Calculated properties

- Li5NCl2 in R-3m, conduction electrons: HSE06+SOC highest power factor over relaxation time (300 K) 10 ×10¹⁰ W/(m K² s), highest power factor over relaxation time (600 K) 31 ×10¹⁰ W/(m K² s), highest power factor over relaxation time (900 K) 55 ×10¹⁰ W/(m K² s)
- potassium molybdate (K2MoO4) in C2/m, conduction electrons: HSE06+SOC highest power factor over relaxation time (300 K) 7.3 ×10¹⁰ W/(m K² s), highest power factor over relaxation time (600 K) 11 ×10¹⁰ W/(m K² s), highest power factor over relaxation time (900 K) 11 ×10¹⁰ W/(m K² s)
- Ag2BeSiTe4 in I-4, holes: HSE06+SOC highest power factor over relaxation time (with a coefficient of at least 100 microvolt per K, 300 K) 4.1 ×10¹⁰ W/(m K² s), highest power factor over relaxation time (with a coefficient of at least 100 microvolt per K, 600 K) 22 ×10¹⁰ W/(m K² s)
- CdSeO4 in Pmn21, electrons: HSE06+SOC highest power factor over relaxation time (300 K) 2.5 ×10¹⁰ W/(m K² s), highest power factor over relaxation time (600 K) 6.9 ×10¹⁰ W/(m K² s), highest power factor over relaxation time (900 K) 12 ×10¹⁰ W/(m K² s)
- cubic antiperovskite copper palladium nitride, p-type transport: r2SCAN+SOC (remark: The undoped crystal's own electrons and holes change the coefficient by 10 μV/K or more up to 10²⁰ per cm³ at 300 K, up to 10²¹ at 600 K and up to 10²¹ at 900 K, and the second set's often at heavier doping and lower temperature too. Those values, of which some even have their sign reversed, hang on the overlap, and on giving electrons and holes the same relaxation time. r2SCAN can close a real gap. HSE06 gives these bands no gap) highest power factor over relaxation time (300 K) 7.9 ×10¹⁰ W/(m K² s), highest power factor over relaxation time (600 K) 12 ×10¹⁰ W/(m K² s), highest power factor over relaxation time (900 K) 10 ×10¹⁰ W/(m K² s)
- chalcopyrite cadmium tin arsenide, conduction electrons: HSE06+SOC highest power factor over relaxation time (with a coefficient of at least 100 microvolt per K, 900 K) 3.3 ×10¹⁰ W/(m K² s)
- TeOF2 in P2_1, conduction electrons: r2SCAN+SOC highest power factor over relaxation time (300 K) 5.9 ×10¹⁰ W/(m K² s), highest power factor over relaxation time (600 K) 13 ×10¹⁰ W/(m K² s), highest power factor over relaxation time (900 K) 18 ×10¹⁰ W/(m K² s)
- Zn2SnSiAs4 in I-4, holes: HSE06+SOC highest power factor over relaxation time (with a coefficient of at least 100 microvolt per K, 300 K) 7.2 ×10¹⁰ W/(m K² s), highest power factor over relaxation time (with a coefficient of at least 100 microvolt per K, 600 K) 30 ×10¹⁰ W/(m K² s)
- C14H24Ag2F4O4S4 in P-1, conduction electrons: HSE06+SOC (remark: The electrons are so heavy that they may hop rather than move in bands, which the calculation assumes) highest power factor over relaxation time (300 K) 4.8 ×10¹⁰ W/(m K² s), highest power factor over relaxation time (600 K) 4.0 ×10¹⁰ W/(m K² s), highest power factor over relaxation time (900 K) 3.7 ×10¹⁰ W/(m K² s)
- BeSiSb2 in I-42d, p-type transport: HSE06+SOC highest power factor over relaxation time (with a coefficient of at least 100 microvolt per K, 600 K) 16 ×10¹⁰ W/(m K² s), highest power factor over relaxation time (with a coefficient of at least 100 microvolt per K, 900 K) 36 ×10¹⁰ W/(m K² s)
- NaNbN2 in R-3m, holes: r2SCAN+SOC highest power factor over relaxation time (300 K) 22 ×10¹⁰ W/(m K² s), highest power factor over relaxation time (600 K) 70 ×10¹⁰ W/(m K² s), highest power factor over relaxation time (900 K) 120 ×10¹⁰ W/(m K² s)
- TeSe5 in C2, electrons: HSE06+SOC highest power factor over relaxation time (300 K) 8.4 ×10¹⁰ W/(m K² s), highest power factor over relaxation time (600 K) 30 ×10¹⁰ W/(m K² s), highest power factor over relaxation time (900 K) 53 ×10¹⁰ W/(m K² s)